Neutral antisite Se on the W sublattice in WMoSe3Te (#156) (24-atom cell) was studied in rev-vdW-DF2, where its mean outward shift of the defect site's first shell of neighbours equals 0.196 Å and its largest shift of a host atom equals 0.367 Å. A neutral vacant Sc site in rock-salt scandium nitride (54-atom cell) was studied in PBE, where its mean outward shift of the defect site's first shell of neighbours equals 0.139 Å and its largest shift of a host atom equals 0.139 Å. A neutral vacant Sn site in SnPbSi6 (#160) (32-atom cell) was studied in PBE, where its mean outward shift of the defect site's first shell of neighbours equals -0.473 Å and its largest shift of a host atom equals 1.331 Å. Within r2SCAN, a neutral vacant La site in MgLaGa (#157) (27-atom cell) is found to have a mean outward shift of the defect site's first shell of neighbours of -0.021 Å and a largest shift of a host atom of 0.154 Å. Within PBE, neutral antisite Sn on the Nb sublattice in NbSnS2 (#194) (32-atom cell) is found to have a mean outward shift of the defect site's first shell of neighbours of 0.109 Å and a largest shift of a host atom of 0.112 Å. Within PBE+D3(BJ), neutral antisite Te on the Se sublattice in ZrSeTe (#187) (24-atom cell) is found to have a mean outward shift of the defect site's first shell of neighbours of 0.096 Å and a largest shift of a host atom of 0.127 Å.